Computed values

Cs2AgAuTe2 (P-6m2, #187), -1% uniaxial strain along [0001] | DFT-r2SCAN | cell parameter a: 4.803 Å | unit cell dimension c: 11.13 Å | mass density: 6.168 g/cm^3 | average nearest-neighbor distance: 3.157 Å | shortest center-to-vertex distance in the Te coordination polyhedron: 2.773 Å | largest Te–ligand distance in the first coordination shell: 2.773 Å
Er2Mo2C3 (C2/m, #12) | r2SCAN + spin-orbit coupling (remark: The undoped crystal's own electrons and holes change the coefficient by 10 μV/K or more up to 10²¹ per cm³ at 300 K, up to 10²¹ at 600 K and up to 10²¹ at 900 K, and the second set's often at heavier doping and lower temperature too. Those values, of which some even have their sign reversed, hang on the overlap, and on giving electrons and holes the same relaxation time. r2SCAN can close a real gap) | electrical conductivity divided by relaxation time (undoped, third-best conducting axis, 300 K): 110 ×10¹⁸ per Ω m s | electrical conductivity divided by relaxation time (undoped, third-best conducting axis, 600 K): 110 ×10¹⁸ per Ω m s | electrical conductivity divided by relaxation time (undoped, third-best conducting axis, 900 K): 120 ×10¹⁸ per Ω m s
VZr2NbO8 (Cmm2, #35) | optB88-vdW (remark: doubtful: it includes the strain energy of another functional's geometry) | formation energy: -3.24 eV per atom
MnAl2Sn (Cmcm, #63) | DFT-r2SCAN | computed energy band gap: 0.00 eV